Calculated properties

SrCaBiBr (R3m)
functional: mBEEF
volume of the conventional unit cell (hexagonal axes): 437.6 Å³
number of atoms in the cell: 12